We ran HSE06 on SrNbSe3 [Pm-3m] and found that its density of states within about 0.2 eV of the Fermi level is 0.271 states/eV per atom. We ran OFR2 on tetragonal NbTaTi2C4 [P4mm, #99] and found that its density of states within about 0.2 eV of the Fermi level is 0.267 states/eV per atom. When Zr3Sn [P63/mmc] is calculated with r²SCAN+rVV10, the density of states within about 0.2 eV of the Fermi level is 0.784 states/eV per atom. We ran r2SCAN on monoclinic CoPtGeSi [Pm, #6] and found that its density of states within about 0.2 eV of the Fermi level is 0.213 states/eV per atom. We ran HSEsol+SOC on tetragonal Al5Ni2Pt2Ru (110) [P4mm, #99] (film 6.4 angstroms in thickness) (remark: doubtful) and found that its density of states within about 0.2 eV of the Fermi level is 0.317 states/eV per atom. We ran LDA on monoclinic Rh3PdCa2Ge2P2 [C2, #5] and found that its density of states within about 0.2 eV of the Fermi level is 0.560 states/eV per atom. When orthorhombic GaNiTa [Cmcm, #63] ((010) biaxial strain, ε∥ = -3%, ε⊥ = 0) is calculated with HSE06, the density of states within about 0.2 eV of the Fermi level is 0.243 states/eV per atom. When the (10-10) surface of Sc3RhAl3Sn2 [P-62m] (18.0 Å film) is calculated with optB86b-vdW, the density of states within about 0.2 eV of the Fermi level is 0.433 states/eV per atom. When the (110) surface of Sc5Pt4Ga [P4/mmm] (4.6 Å film) is calculated with r2SCAN, the density of states within about 0.2 eV of the Fermi level is 0.788 states/eV per atom. When Cr2B3 [Cmcm] is calculated with PBEsol, the density of states within about 0.2 eV of the Fermi level is 0.628 states/eV per atom, the shear modulus (Hill average) is 213.3 GPa, the Young's modulus (Hill average) is 522.2 GPa, the Poisson's ratio (Hill average) is 0.224, the longitudinal speed of sound in a polycrystal is 10.06 km/s and the transverse speed of sound in a polycrystal is 6.000 km/s. We ran r2SCAN on hexagonal Nb2SiC [P63/mmc, #194] and found that its density of states within about 0.2 eV of the Fermi level is 0.325 states/eV per atom. We ran r²SCAN+SOC on hexagonal TiP [P-6m2, #187] and found that its density of states within about 0.2 eV of the Fermi level is 0.328 states/eV per atom, its largest spin moment on one atom is 0.614 μB and its largest orbital moment on one atom, in size is 0.014 μB. We ran AM05 on TiNiGe [P-6m2] and found that its density of states within about 0.2 eV of the Fermi level is 0.690 states/eV per atom and its mean Fermi velocity is 2.915 10⁵ m/s. When the (101) surface of Hf2MnB2 [P4/mbm] (5.8 Å film) is calculated with PBEsol, the density of states within about 0.2 eV of the Fermi level is 0.720 states/eV per atom, the spin polarisation near the Fermi level is -13.44 % and the largest spin moment on one atom is 2.697 μB. We ran r²SCAN+SOC on MoNi2Ga [P4/mmm] and found that its density of states within about 0.2 eV of the Fermi level is 0.825 states/eV per atom. We ran r²SCAN+rVV10 on tetragonal InCuPd2 [I4/mmm, #139] and found that its density of states within about 0.2 eV of the Fermi level is 0.234 states/eV per atom and its mean Fermi velocity is 10.76 10⁵ m/s. We ran MS2 on PbSb3 [R-3m] and found that its density of states within about 0.2 eV of the Fermi level is 0.287 states/eV per atom. We ran HSE06 on orthorhombic ZnRh2Pt [Cmmm, #65] and found that its density of states within about 0.2 eV of the Fermi level is 0.539 states/eV per atom and its mean Fermi velocity is 6.558 10⁵ m/s. When cubic InAgLaMg [F-43m, #216] is calculated with r2SCAN, the density of states within about 0.2 eV of the Fermi level is 0.405 states/eV per atom, the mean Fermi velocity is 6.761 10⁵ m/s, the shear modulus (Hill average) is 19.61 GPa, the Young's modulus (Hill average) is 52.77 GPa, the elastic constant C11 is 77.44 GPa and the elastic constant C12 is 46.61 GPa. When tetragonal ScY2Ge2 (100) [P4/mbm, #127] (film 3.6 angstroms in thickness) is calculated with HISS, the density of states within about 0.2 eV of the Fermi level is 0.995 states/eV per atom. When tetragonal AlCr2 [I4/mcm, #140] is calculated with vdW-DF3-opt2, the density of states within about 0.2 eV of the Fermi level is 1.118 states/eV per atom. We ran HSE06 on orthorhombic WP2 (biaxially strained by +2% in the (100) plane) and found that its density of states within about 0.2 eV of the Fermi level is 0.130 states/eV per atom, its energy relative to the unstrained cell is 16.42 meV/atom and its mean in-plane stress, positive in tension is 8.837 GPa. When monoclinic IrK4S4 [C2/m, #12] is calculated with PBEsol (remark: not the ground state), the density of states within about 0.2 eV of the Fermi level is 0.450 states/eV per atom, the spin polarisation near the Fermi level is -86.74 %, the shear modulus (Hill average) is 10.07 GPa, the Young's modulus (Hill average) is 26.09 GPa, the largest spin moment on one atom is 1.206 μB and the Poisson's ratio (Hill average) is 0.295. When Sc2Zn [I4/mmm] (on the lattice of Sc2Ag) is calculated with LDA, the density of states within about 0.2 eV of the Fermi level is 1.470 states/eV per atom and the mean Fermi velocity is 1.842 10⁵ m/s.